CaF2-type cobalt disilicide | PET-OMat-S (machine-learned potential) | cell volume V (12 atoms): 153.7 Å³ | volume per atom: 12.81 Å³
Ni5Fe (space group P2/m) | MEAM (force field) | volume of the conventional unit cell: 66.81 Å³ | number of formula units Z: 1
TcEuH8 (space group I4mm) | HSE | unit cell volume: 191.6 Å³ | number of atoms in the cell: 20
Bi3Ba2 (space group Immm) | r²SCAN | volume of the unit cell: 393.6 Å³ | number of formula units Z: 2
MgSnSiGeN4 (space group Cm) | r²SCAN | volume of the unit cell: 202.3 Å³ | number of formula units Z: 2
SnU2Tl2Te6 (space group C2/m) | r²SCAN+rVV10 | cell volume: 818.0 Å³ | number of formula units Z: 2
scandium orthoaluminate (space group Cm) | SevenNet-l3i5 (machine-learned potential) | unit cell volume (20 atoms): 220.9 Å³
SnSiP2 (space group I-42d) | GGA-PBEsol | cell volume V: 330.9 Å³ | number of formula units Z: 4
Ga2Fe2Ge (space group P-3m1) | SevenNet-0 (machine-learned potential) (remark: not the ground state) | volume of the unit cell: 70.81 Å³ | number of formula units Z: 1
Ce3Tl3Se2STe3 (space group Cm) | PET-OMat-S (machine-learned potential) | unit cell volume: 826.7 Å³ | number of atoms in the cell: 24
Ni7Hg (space group Fm-3m) | HSE | cell volume V: 393.7 Å³ | number of formula units Z: 4
AuCa3N (space group R-3c) | r²SCAN | unit-cell volume (hexagonal axes, Z = 6): 665.1 Å³